Simulation summary

monoclinic HgCu2NaCl6 in No. 15
functional: r²SCAN+U+rVV10
Cu 3d orbital occupancy per atom: 9.6
EF-referenced center of mass of the occupied Cu 3d partial DOS: -2.50 eV
Hg 5d orbital occupancy per atom: 9.9
EF-referenced center of mass of the occupied Hg 5d partial DOS: -6.17 eV
Cl 3p orbital occupancy per atom: 5.6
EF-referenced center of mass of the occupied Cl 3p partial DOS: -2.77 eV

C24H12Br2F8N6O2 in P-1
functional: r²SCAN+rVV10
C 2p orbital occupancy per atom: 2.6
normalized first moment of the occupied C 2p projected density of states about the VBM: -5.62 eV
H 1s orbital occupancy per atom: 0.6
normalized first moment of the occupied H 1s projected density of states about the VBM: -6.27 eV
O 2p orbital occupancy per atom: 4.5
normalized first moment of the occupied O 2p projected density of states about the VBM: -4.26 eV

tetragonal Ni14FeMn in No. 123
functional: r2SCAN
Mn 3d orbital occupancy per atom: 5.7
EF-referenced center of mass of the occupied Mn 3d partial DOS: -2.68 eV
Fe 3d orbital occupancy per atom: 6.6
EF-referenced center of mass of the occupied Fe 3d partial DOS: -3.60 eV
Ni 3d orbital occupancy per atom: 8.8
EF-referenced center of mass of the occupied Ni 3d partial DOS: -2.35 eV

monoclinic AlAu2NiO6 in No. 15
functional: r²SCAN+U
Ni 3d orbital occupancy per atom: 8.1
normalized first moment of the occupied Ni 3d projected density of states about the VBM: -3.50 eV
Au 5d orbital occupancy per atom: 8.8
normalized first moment of the occupied Au 5d projected density of states about the VBM: -3.90 eV
Al 3p orbital occupancy per atom: 0.6
normalized first moment of the occupied Al 3p projected density of states about the VBM: -4.41 eV

trigonal ordered Ba0.75Sr0.25Cu in No. 156
functional: r²SCAN+rVV10
Ba 5p orbital occupancy per atom: 6.0
EF-referenced center of mass of the occupied Ba 5p partial DOS: -14.27 eV
Cu 3d orbital occupancy per atom: 9.9
EF-referenced center of mass of the occupied Cu 3d partial DOS: -3.03 eV

Y3Ag3ZrSe8 in R-3m
functional: r²SCAN+rVV10
Ag 4d orbital occupancy per atom: 9.9
normalized first moment of the occupied Ag 4d projected density of states about the VBM: -3.09 eV
Y 4d orbital occupancy per atom: 1.8
Zr 4d orbital occupancy per atom: 2.5
Se 4p orbital occupancy per atom: 4.7
normalized first moment of the occupied Se 4p projected density of states about the VBM: -2.50 eV

TiSb2 in Pnma
functional: r2SCAN
Ti 3d orbital occupancy per atom: 3.0
EF-referenced center of mass of the occupied Ti 3d partial DOS: -1.90 eV
Sb 5s orbital occupancy per atom: 1.7
EF-referenced center of mass of the occupied Sb 5s partial DOS: -9.74 eV
Sb 5p orbital occupancy per atom: 3.4
EF-referenced center of mass of the occupied Sb 5p partial DOS: -3.60 eV

rhombohedral Rb6GeBr8 in No. 148
functional: r²SCAN+rVV10
Rb 4p orbital occupancy per atom: 6.0
normalized first moment of the occupied Rb 4p projected density of states about the VBM: -9.67 eV
Ge 4s orbital occupancy per atom: 2.0
normalized first moment of the occupied Ge 4s projected density of states about the VBM: -5.82 eV
Ge 4p orbital occupancy per atom: 1.6
Br 4p orbital occupancy per atom: 5.7

tetragonal Zn11Rh18B8 in No. 127
functional: r2SCAN
Rh 4d orbital occupancy per atom: 8.4
EF-referenced center of mass of the occupied Rh 4d partial DOS: -2.94 eV
Zn 3d orbital occupancy per atom: 10
EF-referenced center of mass of the occupied Zn 3d partial DOS: -7.25 eV
B 2p orbital occupancy per atom: 2.4
EF-referenced center of mass of the occupied B 2p partial DOS: -4.84 eV

tetragonal Bi4CdBa2Li3 in No. 115
functional: r²SCAN+rVV10
Bi 6p orbital occupancy per atom: 4.4
EF-referenced center of mass of the occupied Bi 6p partial DOS: -2.18 eV

monoclinic TaLuO4 in No. 14
functional: r2SCAN
Lu 5d orbital occupancy per atom: 1.1
normalized first moment of the occupied Lu 5d projected density of states about the VBM: -2.74 eV
Lu 4f orbital occupancy per atom: 14
normalized first moment of the occupied Lu 4f projected density of states about the VBM: -1.52 eV
Ta 5d orbital occupancy per atom: 2.3
normalized first moment of the occupied Ta 5d projected density of states about the VBM: -3.73 eV

hexagonal Al3PtY2 in No. 194
functional: r2SCAN
Y 4d orbital occupancy per atom: 2.1
EF-referenced center of mass of the occupied Y 4d partial DOS: -2.26 eV
Pt 5d orbital occupancy per atom: 9.0
EF-referenced center of mass of the occupied Pt 5d partial DOS: -3.94 eV
Al 3p orbital occupancy per atom: 2.3
EF-referenced center of mass of the occupied Al 3p partial DOS: -3.23 eV

rhombohedral Ni14Y3Ca in No. 160
functional: r2SCAN
Y 4d orbital occupancy per atom: 2.3
EF-referenced center of mass of the occupied Y 4d partial DOS: -2.71 eV
Ni 3d orbital occupancy per atom: 8.9
EF-referenced center of mass of the occupied Ni 3d partial DOS: -1.94 eV

K2CoPt2S4 in C2/m
functional: r2SCAN
S 3p orbital occupancy per atom: 4.7
normalized first moment of the occupied S 3p projected density of states about the VBM: -4.16 eV

YScRuO6 in P-31c
functional: r2SCAN
Y 4d orbital occupancy per atom: 1.1
EF-referenced center of mass of the occupied Y 4d partial DOS: -3.33 eV
Sc 3d orbital occupancy per atom: 1.2
EF-referenced center of mass of the occupied Sc 3d partial DOS: -3.25 eV
Ru 4d orbital occupancy per atom: 5.4
EF-referenced center of mass of the occupied Ru 4d partial DOS: -4.91 eV

Mg2PdH4 in C2/c
functional: r2SCAN
Pd 4d orbital occupancy per atom: 9.5
normalized first moment of the occupied Pd 4d projected density of states about the VBM: -3.34 eV
H 1s orbital occupancy per atom: 1.5
normalized first moment of the occupied H 1s projected density of states about the VBM: -4.42 eV

hexagonal IrSr6Sb2 in No. 189
functional: r²SCAN+rVV10
Ir 5d orbital occupancy per atom: 8.8
EF-referenced center of mass of the occupied Ir 5d partial DOS: -1.85 eV
Sb 5s orbital occupancy per atom: 1.8
EF-referenced center of mass of the occupied Sb 5s partial DOS: -9.39 eV
Sb 5p orbital occupancy per atom: 4.9
EF-referenced center of mass of the occupied Sb 5p partial DOS: -2.56 eV

triclinic P2N7H12Br in No. 2
functional: r²SCAN+rVV10
Br 4p orbital occupancy per atom: 5.7
normalized first moment of the occupied Br 4p projected density of states about the VBM: -0.62 eV

tetragonal Mg2CaGe2 in No. 129
functional: r2SCAN
Ge 4s orbital occupancy per atom: 1.7
EF-referenced center of mass of the occupied Ge 4s partial DOS: -8.23 eV
Ge 4p orbital occupancy per atom: 4.0
EF-referenced center of mass of the occupied Ge 4p partial DOS: -2.18 eV

hexagonal ZrSc3B8 in No. 191
functional: r2SCAN
Sc 3d orbital occupancy per atom: 1.8
EF-referenced center of mass of the occupied Sc 3d partial DOS: -2.57 eV
Zr 4d orbital occupancy per atom: 2.9
EF-referenced center of mass of the occupied Zr 4d partial DOS: -3.08 eV
B 2p orbital occupancy per atom: 2.6
EF-referenced center of mass of the occupied B 2p partial DOS: -3.73 eV

tetragonal Al8Fe4Ho in No. 139
functional: r2SCAN
Ho 5d orbital occupancy per atom: 2.5
EF-referenced center of mass of the occupied Ho 5d partial DOS: -2.61 eV
Fe 3d orbital occupancy per atom: 6.9
EF-referenced center of mass of the occupied Fe 3d partial DOS: -2.28 eV
Al 3p orbital occupancy per atom: 2.3
EF-referenced center of mass of the occupied Al 3p partial DOS: -3.84 eV

triclinic SnGaBa4 in No. 2
functional: r2SCAN
Sn 5s orbital occupancy per atom: 1.7
EF-referenced center of mass of the occupied Sn 5s partial DOS: -6.51 eV
Sn 5p orbital occupancy per atom: 4.3
EF-referenced center of mass of the occupied Sn 5p partial DOS: -1.14 eV

Mg3BiSb in P-1
functional: r²SCAN+rVV10
Bi 6s orbital occupancy per atom: 1.8
normalized first moment of the occupied Bi 6s projected density of states about the VBM: -10.71 eV
Bi 6p orbital occupancy per atom: 4.9
normalized first moment of the occupied Bi 6p projected density of states about the VBM: -2.07 eV
Sb 5s orbital occupancy per atom: 1.8
normalized first moment of the occupied Sb 5s projected density of states about the VBM: -9.25 eV

K3Ag4F12 in Im-3
functional: r2SCAN
K 3p orbital occupancy per atom: 6.0
EF-referenced center of mass of the occupied K 3p partial DOS: -11.77 eV
Ag 4d orbital occupancy per atom: 9.2
EF-referenced center of mass of the occupied Ag 4d partial DOS: -3.08 eV
F 2p orbital occupancy per atom: 5.7
EF-referenced center of mass of the occupied F 2p partial DOS: -3.63 eV

tetragonal RuLa2CaBa in No. 123
functional: r2SCAN
Ba 5p orbital occupancy per atom: 5.9
EF-referenced center of mass of the occupied Ba 5p partial DOS: -14.44 eV
La 5d orbital occupancy per atom: 2.4
EF-referenced center of mass of the occupied La 5d partial DOS: -1.45 eV
La 4f orbital occupancy per atom: 0.2
EF-referenced center of mass of the occupied La 4f partial DOS: -1.48 eV

AgHgPO4 in Fdd2
functional: r2SCAN
O 2p orbital occupancy per atom: 5.1
normalized first moment of the occupied O 2p projected density of states about the VBM: -4.13 eV

La2Ir2Al3 in C2/m
functional: r2SCAN
Al 3p orbital occupancy per atom: 2.1
EF-referenced center of mass of the occupied Al 3p partial DOS: -3.17 eV

monoclinic NaLi2FeCO7P in No. 4
functional: r²SCAN+U
Fe 3d orbital occupancy per atom: 6.2
normalized first moment of the occupied Fe 3d projected density of states about the VBM: -3.22 eV
C 2p orbital occupancy per atom: 1.4
normalized first moment of the occupied C 2p projected density of states about the VBM: -7.28 eV
P 3p orbital occupancy per atom: 1.1
normalized first moment of the occupied P 3p projected density of states about the VBM: -6.77 eV

orthorhombic IrRh5Fe6 in No. 71
functional: r2SCAN
Fe 3d orbital occupancy per atom: 6.4
EF-referenced center of mass of the occupied Fe 3d partial DOS: -4.03 eV
Rh 4d orbital occupancy per atom: 8.4
EF-referenced center of mass of the occupied Rh 4d partial DOS: -3.35 eV
Ir 5d orbital occupancy per atom: 8.2
EF-referenced center of mass of the occupied Ir 5d partial DOS: -3.49 eV

tetragonal Ti2ZrScP2 in No. 107
functional: r2SCAN
Sc 3d orbital occupancy per atom: 2.0
EF-referenced center of mass of the occupied Sc 3d partial DOS: -1.93 eV
Zr 4d orbital occupancy per atom: 3.3
EF-referenced center of mass of the occupied Zr 4d partial DOS: -2.16 eV
Ti 3d orbital occupancy per atom: 3.0
EF-referenced center of mass of the occupied Ti 3d partial DOS: -1.57 eV

Er3Fe4Ge4 in Immm
functional: r2SCAN
Ge 4p orbital occupancy per atom: 3.2
EF-referenced center of mass of the occupied Ge 4p partial DOS: -3.12 eV

tetragonal FeHoSi in No. 129
functional: r2SCAN
Ho 5d orbital occupancy per atom: 2.2
EF-referenced center of mass of the occupied Ho 5d partial DOS: -2.24 eV
Fe 3d orbital occupancy per atom: 6.7
EF-referenced center of mass of the occupied Fe 3d partial DOS: -2.75 eV
Si 3p orbital occupancy per atom: 3.3
EF-referenced center of mass of the occupied Si 3p partial DOS: -2.79 eV